First-principles data

Calculations on As1 In4 Se3 (I4/mmm) with r2SCAN+rVV10 yield a shear modulus of 28 GPa and a Young's modulus of 73 GPa.
With r2SCAN meta-GGA, we obtain for Co4 Ir1 Ni2 (R3m) (-1% biaxial strain in the (0001) plane) a volume of 11.3 Å³ per atom.
Calculations on O6 V1 Y3 (R-3) with r2SCAN+U yield a density of 5.05 g/cm³ and an energy above competing phases of 22 meV/atom.
With r2SCAN meta-GGA, we obtain for Cd1 Ni4 Y1 (F-43m) (+1% biaxial strain in the (001) plane, other dimensions held) a mean distance to the nearest neighbour of 2.600 Å, a shortest distance from Y to its first shell of neighbours of 2.900 Å and a longest distance from Y to its first shell of neighbours of 3.039 Å.
With r2SCAN+U, we obtain for Ni1 O9 P2 Sn1 Zn1 (Pnma) an electron mass (along b) of 0.39 m_e, an electron mass (along a) of 0.50 m_e and an electron mass (along c) of 0.55 m_e.
With rSCAN, we obtain for F3 K1 Pt1 (Pm-3m) a volume of 16.0 Å³ per atom.
With DFT (PBEsol), we obtain for C6 Hf1 Si2 Ti3 (P3m1) (remark: doubtful) an electron effective mass of 0.71 electron masses.
Calculations on Pd2O2F3 (C2/c) with r2SCAN meta-GGA yield a volume of 11.4 Å³ per atom.